Task: estimate the r2SCAN result for CaOsO3 (Pnma).
Answer: n(Os 5d) per atom summed over filled states 5.7, centre of gravity of the occupied Os 5d states with respect to the Fermi energy -4.02 eV, n(O 2p) per atom summed over filled states 5.1 and centre of gravity of the occupied O 2p states with respect to the Fermi energy -5.19 eV

Task: estimate the r²SCAN+rVV10 result for CaAc2InN (P4/mmm).
Answer: n(Ac 6d) per atom summed over filled states 1.9, centre of gravity of the occupied Ac 6d states with respect to the Fermi energy -1.88 eV, n(Ac 5f) per atom summed over filled states 0.3, centre of gravity of the occupied Ac 5f states with respect to the Fermi energy -2.01 eV, n(In 5s) per atom summed over filled states 1.2 and centre of gravity of the occupied In 5s states with respect to the Fermi energy -5.10 eV

Q: What does r2SCAN give for Au6Zn2In (C2/m)?
A: The n(Au 5d) per atom summed over filled states is 9.7, the centre of gravity of the occupied Au 5d states with respect to the Fermi energy is -4.71 eV, the n(Zn 3d) per atom summed over filled states is 10, the centre of gravity of the occupied Zn 3d states with respect to the Fermi energy is -7.68 eV, the n(In 5s) per atom summed over filled states is 1.4 and the centre of gravity of the occupied In 5s states with respect to the Fermi energy is -5.97 eV.

Task: estimate the r2SCAN result for Hf2MnGa6 (C2/m).
Answer: n(Hf 5d) per atom summed over filled states 3.1, centre of gravity of the occupied Hf 5d states with respect to the Fermi energy -2.39 eV, n(Mn 3d) per atom summed over filled states 5.8, centre of gravity of the occupied Mn 3d states with respect to the Fermi energy -2.51 eV, n(Ga 4s) per atom summed over filled states 1.0 and centre of gravity of the occupied Ga 4s states with respect to the Fermi energy -6.86 eV

Task: estimate the r²SCAN+rVV10 result for CaLa5Se6 (C2/m).
Answer: n(La 5d) per atom summed over filled states 2.1, n(La 4f) per atom summed over filled states 0.2, centre of gravity of the occupied La 4f states with respect to the Fermi energy -2.45 eV, n(Se 4p) per atom summed over filled states 4.6 and centre of gravity of the occupied Se 4p states with respect to the Fermi energy -4.42 eV

Task: estimate the r2SCAN result for TiVCr (I4mm).
Answer: n(Ti 3d) per atom summed over filled states 2.9, centre of gravity of the occupied Ti 3d states with respect to the Fermi energy -1.47 eV, n(V 3d) per atom summed over filled states 3.9, centre of gravity of the occupied V 3d states with respect to the Fermi energy -1.44 eV, n(Cr 3d) per atom summed over filled states 5.2 and centre of gravity of the occupied Cr 3d states with respect to the Fermi energy -1.74 eV

Q: What does r²SCAN+rVV10 give for C12H8Br2O (Ccc2)?
A: The n(C 2p) per atom summed over filled states is 2.8, the band center ε_2p − E_VBM of occupied C states is -5.04 eV, the n(H 1s) per atom summed over filled states is 0.7, the band center ε_1s − E_VBM of occupied H states is -6.12 eV, the n(O 2p) per atom summed over filled states is 4.3 and the band center ε_2p − E_VBM of occupied O states is -5.32 eV.

Q: What does r2SCAN give for La2NBr2F (Ibam)?
A: The n(Br 4p) per atom summed over filled states is 5.4, the band center ε_4p − E_VBM of occupied Br states is -2.52 eV, the n(F 2p) per atom summed over filled states is 5.5 and the band center ε_2p − E_VBM of occupied F states is -5.24 eV.

Q: What does r2SCAN give for Y2Mn12GaGe11 (P6mm)?
A: The n(Y 4d) per atom summed over filled states is 2.4, the centre of gravity of the occupied Y 4d states with respect to the Fermi energy is -2.94 eV, the n(Mn 3d) per atom summed over filled states is 5.9, the centre of gravity of the occupied Mn 3d states with respect to the Fermi energy is -2.06 eV, the n(Ga 4s) per atom summed over filled states is 1.2 and the centre of gravity of the occupied Ga 4s states with respect to the Fermi energy is -6.18 eV.

Q: What does r2SCAN give for MgCd(NO2)4·2H2O (C2/c)?
A: The n(O 2p) per atom summed over filled states is 4.6 and the band center ε_2p − E_VBM of occupied O states is -4.26 eV.

Q: What does r2SCAN give for NaBiSn2S4 (Fmm2)?
A: The n(Bi 6s) per atom summed over filled states is 1.9, the centre of gravity of the occupied Bi 6s states with respect to the Fermi energy is -11.62 eV, the n(Bi 6p) per atom summed over filled states is 2.2, the n(Sn 5s) per atom summed over filled states is 1.9, the centre of gravity of the occupied Sn 5s states with respect to the Fermi energy is -6.26 eV and the n(Sn 5p) per atom summed over filled states is 1.7.

Q: What does r2SCAN give for Fe2NiGe2 (Pmma)?
A: The n(Fe 3d) per atom summed over filled states is 6.8, the centre of gravity of the occupied Fe 3d states with respect to the Fermi energy is -2.87 eV, the n(Ni 3d) per atom summed over filled states is 8.9, the centre of gravity of the occupied Ni 3d states with respect to the Fermi energy is -1.81 eV, the n(Ge 4s) per atom summed over filled states is 1.5 and the centre of gravity of the occupied Ge 4s states with respect to the Fermi energy is -9.47 eV.

Task: estimate the r2SCAN result for NaYbF4 (P1).
Answer: n(Yb 5d) per atom summed over filled states 0.9, band center ε_5d − E_VBM of occupied Yb states -3.69 eV, n(Yb 4f) per atom summed over filled states 13, band center ε_4f − E_VBM of occupied Yb states -1.11 eV, n(F 2p) per atom summed over filled states 5.6 and band center ε_2p − E_VBM of occupied F states -2.72 eV

Task: estimate the r2SCAN result for Zr3Au2Al7 (R-3m).
Answer: n(Zr 4d) per atom summed over filled states 3.2, centre of gravity of the occupied Zr 4d states with respect to the Fermi energy -2.20 eV, n(Au 5d) per atom summed over filled states 9.6, centre of gravity of the occupied Au 5d states with respect to the Fermi energy -6.54 eV, n(Al 3p) per atom summed over filled states 2.4 and centre of gravity of the occupied Al 3p states with respect to the Fermi energy -4.32 eV

Task: estimate the r2SCAN result for Ca2Rh5Ga4 (Fmmm).
Answer: n(Rh 4d) per atom summed over filled states 8.5, centre of gravity of the occupied Rh 4d states with respect to the Fermi energy -2.11 eV, n(Ga 4s) per atom summed over filled states 1.2, centre of gravity of the occupied Ga 4s states with respect to the Fermi energy -6.64 eV, n(Ga 4p) per atom summed over filled states 2.1 and centre of gravity of the occupied Ga 4p states with respect to the Fermi energy -2.90 eV

Task: estimate the r2SCAN result for Zr3Ni3As4 (I-43d).
Answer: n(Zr 4d) per atom summed over filled states 3.0, band center ε_4d − E_VBM of occupied Zr states -2.66 eV, n(Ni 3d) per atom summed over filled states 8.9, band center ε_3d − E_VBM of occupied Ni states -2.22 eV, n(As 4s) per atom summed over filled states 1.6 and band center ε_4s − E_VBM of occupied As states -11.40 eV

Q: What does r2SCAN give for TiNbMnRu (P4mm)?
A: The n(Ti 3d) per atom summed over filled states is 2.8, the centre of gravity of the occupied Ti 3d states with respect to the Fermi energy is -2.38 eV, the n(Nb 4d) per atom summed over filled states is 4.2, the centre of gravity of the occupied Nb 4d states with respect to the Fermi energy is -3.09 eV, the n(Mn 3d) per atom summed over filled states is 6.0 and the centre of gravity of the occupied Mn 3d states with respect to the Fermi energy is -1.83 eV.

Q: What does r²SCAN+U give for Bi2MnInO6 (P1)?
A: The n(Bi 6s) per atom summed over filled states is 1.7, the band center ε_6s − E_VBM of occupied Bi states is -8.79 eV, the n(Bi 6p) per atom summed over filled states is 1.4, the band center ε_6p − E_VBM of occupied Bi states is -3.90 eV, the n(Mn 3d) per atom summed over filled states is 4.9 and the band center ε_3d − E_VBM of occupied Mn states is -3.59 eV.

Q: What does r2SCAN give for MgCu5 (C2/m)?
A: The n(Cu 3d) per atom summed over filled states is 9.8 and the centre of gravity of the occupied Cu 3d states with respect to the Fermi energy is -3.12 eV.

Task: estimate the r²SCAN+rVV10 result for SrSb (P-62m).
Answer: n(Sb 5s) per atom summed over filled states 1.8, centre of gravity of the occupied Sb 5s states with respect to the Fermi energy -8.79 eV, n(Sb 5p) per atom summed over filled states 4.4 and centre of gravity of the occupied Sb 5p states with respect to the Fermi energy -1.86 eV

Q: What does r2SCAN give for Li5US5 (C2/m)?
A: The n(U 6d) per atom summed over filled states is 2.8, the n(U 5f) per atom summed over filled states is 2.9, the band center ε_5f − E_VBM of occupied U states is -0.96 eV, the n(S 3p) per atom summed over filled states is 4.8 and the band center ε_3p − E_VBM of occupied S states is -2.05 eV.

Q: What does r2SCAN give for W2Cr (Cmcm)?
A: The n(W 5d) per atom summed over filled states is 4.9, the centre of gravity of the occupied W 5d states with respect to the Fermi energy is -3.17 eV, the n(Cr 3d) per atom summed over filled states is 5.2 and the centre of gravity of the occupied Cr 3d states with respect to the Fermi energy is -2.32 eV.

Task: estimate the r²SCAN+U result for AgNiAuO4 (Imma).
Answer: n(Ag 4d) per atom summed over filled states 9.7, centre of gravity of the occupied Ag 4d states with respect to the Fermi energy -2.46 eV, n(Ni 3d) per atom summed over filled states 8.2, centre of gravity of the occupied Ni 3d states with respect to the Fermi energy -3.20 eV, n(Au 5d) per atom summed over filled states 8.4 and centre of gravity of the occupied Au 5d states with respect to the Fermi energy -5.99 eV

Q: What does r2SCAN give for Sc5Rh2Ga5 (Immm)?
A: The n(Ga 4p) per atom summed over filled states is 2.5 and the centre of gravity of the occupied Ga 4p states with respect to the Fermi energy is -2.77 eV.

Task: estimate the r2SCAN result for BaRhPdSn2 (P4/nmm).
Answer: n(Sn 5s) per atom summed over filled states 1.5, centre of gravity of the occupied Sn 5s states with respect to the Fermi energy -7.42 eV, n(Sn 5p) per atom summed over filled states 2.9 and centre of gravity of the occupied Sn 5p states with respect to the Fermi energy -2.75 eV

Q: What does r2SCAN give for Cs4UO2(CO3)3 (C2/c)?
A: The n(Cs 5p) per atom summed over filled states is 5.9, the band center ε_5p − E_VBM of occupied Cs states is -6.24 eV, the n(U 6d) per atom summed over filled states is 1.7, the band center ε_6d − E_VBM of occupied U states is -3.55 eV, the n(U 5f) per atom summed over filled states is 2.5 and the band center ε_5f − E_VBM of occupied U states is -1.68 eV.

Q: What does r²SCAN+rVV10 give for C6H16Cl4N4Pt (P21/c)?
A: The n(N 2p) per atom summed over filled states is 4.1, the band center ε_2p − E_VBM of occupied N states is -5.13 eV, the n(H 1s) per atom summed over filled states is 0.6, the band center ε_1s − E_VBM of occupied H states is -5.60 eV, the n(Pt 5d) per atom summed over filled states is 8.0 and the band center ε_5d − E_VBM of occupied Pt states is -3.68 eV.

Q: What does r2SCAN give for Ta4Nb3Ni6 (R-3m)?
A: The n(Ta 5d) per atom summed over filled states is 4.1, the centre of gravity of the occupied Ta 5d states with respect to the Fermi energy is -2.50 eV, the n(Nb 4d) per atom summed over filled states is 4.4, the centre of gravity of the occupied Nb 4d states with respect to the Fermi energy is -2.26 eV, the n(Ni 3d) per atom summed over filled states is 8.7 and the centre of gravity of the occupied Ni 3d states with respect to the Fermi energy is -2.44 eV.

Task: estimate the r2SCAN result for TiPdCu (I4mm).
Answer: n(Ti 3d) per atom summed over filled states 2.8, centre of gravity of the occupied Ti 3d states with respect to the Fermi energy -2.30 eV, n(Pd 4d) per atom summed over filled states 9.2, centre of gravity of the occupied Pd 4d states with respect to the Fermi energy -3.83 eV, n(Cu 3d) per atom summed over filled states 9.7 and centre of gravity of the occupied Cu 3d states with respect to the Fermi energy -3.34 eV

Task: estimate the r2SCAN result for Sr2GaTaO6 (Fm-3m).
Answer: n(Ga 4s) per atom summed over filled states 0.5, band center ε_4s − E_VBM of occupied Ga states -6.33 eV, n(Ga 4p) per atom summed over filled states 0.7, band center ε_4p − E_VBM of occupied Ga states -4.06 eV, n(Ta 5d) per atom summed over filled states 2.4 and band center ε_5d − E_VBM of occupied Ta states -3.69 eV

Task: estimate the r2SCAN result for LaNiAs (P-6m2).
Answer: n(La 5d) per atom summed over filled states 2.1, n(La 4f) per atom summed over filled states 0.2, centre of gravity of the occupied La 4f states with respect to the Fermi energy -1.84 eV, n(Ni 3d) per atom summed over filled states 8.9, centre of gravity of the occupied Ni 3d states with respect to the Fermi energy -1.71 eV and n(As 4s) per atom summed over filled states 1.5

Task: estimate the r2SCAN result for Pd12GaSb3 (P4/mmm).
Answer: n(Pd 4d) per atom summed over filled states 9.4, centre of gravity of the occupied Pd 4d states with respect to the Fermi energy -3.13 eV, n(Ga 4s) per atom summed over filled states 1.3, centre of gravity of the occupied Ga 4s states with respect to the Fermi energy -6.66 eV, n(Ga 4p) per atom summed over filled states 1.9 and centre of gravity of the occupied Ga 4p states with respect to the Fermi energy -4.13 eV